At the mBJ level, Mg₂Cd₃S₄Se in Imm2, orthorhombic ((001) biaxial strain, ε = +1.5%) shows a computed bandgap of 2.98 eV.
According to r2SCAN+SOC, SrZnSi in P6₃/mmc, hexagonal (remark: The undoped crystal's own electrons and holes change the coefficient by 10 μV/K or more up to 10²⁰ per cm³ at 300 K, up to 10²⁰ at 600 K and up to 10²¹ at 900 K, and the second set's often at heavier doping and lower temperature too. Those values, of which some even have their sign reversed, hang on the overlap, and on giving electrons and holes the same relaxation time. r2SCAN can close a real gap. HSE06 gives these bands no gap) has an intrinsic conductivity per unit relaxation time (σ/τ) at room temperature of 64 ×10¹⁸ per Ω m s, an intrinsic conductivity per unit relaxation time (σ/τ) at T = 600 K of 66 ×10¹⁸ per Ω m s and an intrinsic conductivity per unit relaxation time (σ/τ) at T = 900 K of 70 ×10¹⁸ per Ω m s.
According to r2SCAN meta-GGA, K₃Y₃TcO₈ in R-3m, rhombohedral has a closest Tc–O contact distance of 2.08 Å, a closest Y–O contact distance of 2.25 Å and a closest K–O contact distance of 2.76 Å.
According to r2SCAN meta-GGA, BaCa2Ag in Immm has an absolute value of eQV_zz/h at the calcium nucleus of 1.49 MHz, a highest NQR transition frequency for Ca of 0.316 MHz, a zz component of the Ag electric-field-gradient tensor in its principal axis system of -2.19 ×10²¹ V/m² and an EFG asymmetry parameter η at the Ag site of 0.03.
In the lab, CaNb2O6 (Pbcn) shows a density of 4.72 g/cm³. At the r2SCAN meta-GGA level, calcium metaniobate in C2/m, monoclinic shows a shear modulus of elasticity of 51.8 GPa, a Young's modulus E of 133 GPa, a transverse contraction ratio of 0.28, a ρ of 4.31 g/cc, a bulk modulus (K) of 98.9 GPa and a universal anisotropic index of 0.92.
At the r2SCAN meta-GGA level, a complex of substitutional N on the O site and substitutional Al on the Ga site in IGZO in P2/m, monoclinic (alloy in an ordered configuration) (remark: the host may rearrange around N_O(+2)) shows a binding energy (Al_Ga⁰ + N_O²⁺ → (Al_Ga-N_O)²⁺, energy released on pairing) of 0.34 eV.
At the r2SCAN+rVV10 level, amorphous Hf92Al8 oxynitride with 27% N (remark: a learned potential made the glass) shows a harmonic vibrational heat capacity per unit mass at 100 K of 0.113 J/g·K, a harmonic vibrational heat capacity per unit mass at 150 K of 0.165 J/g·K, a harmonic vibrational heat capacity per unit mass at 200 K of 0.208 J/g·K, a harmonic vibrational heat capacity per unit mass at 250 K of 0.240 J/g·K, a harmonic vibrational heat capacity per unit mass at room temperature of 0.264 J/g·K and a harmonic vibrational heat capacity per unit mass at 400 K of 0.295 J/g·K.
At the r2SCAN shifted to the HSE06 gap level, GdCrPoO₆ in P-31c, trigonal shows a computed absorption onset energy minus bandgap of 0.13 eV, a photon energy hν at the 10 per micron onset of direct absorption of 2.27 eV, an α_direct at λ = 589 nm of 2.2 per μm and a η_max of an ideal 0.5 μm thick solar cell (direct transitions only) of 17.6 %.
At the r2SCAN meta-GGA level, LaRh₂ in P6/mmm, hexagonal (remark: the magnetic order is undecided) shows a largest site-resolved magnetic moment of 0.41 μB, a saturation magnetization of 0.00 T, a magnitude of the spin polarisation of the Fermi-level density of states of 0.00 % and an energy of the lowest non-ferromagnetic order relative to the ferromagnetic state of -0.7 meV per magnetic atom.
At the r2SCAN with HSE06 band edges level, Zn vacancy in SrCaZnP2 in Cmc21 (in the growth that favours it most) (remark: further charges may be stable) shows a defect formation energy with EF halfway between the VBM and CBM of 1.16 eV.
At the r2SCAN meta-GGA level, substitutional Cu on the Nb site in Ba₃SrNb₂O₉ in P-3m1, trigonal (substituted fraction x = 1/4) shows a computed largest spacing between adjacent energy levels near the Fermi level of 2.804 eV and a computed highest occupied to lowest unoccupied eigenvalue gap of 0.673 eV.
At the EAM (force field) level, W₂Ta₃Ni in P4/mmm, tetragonal shows a lowest zone-center optical phonon frequency (negative if imaginary) of 76.37 cm⁻¹.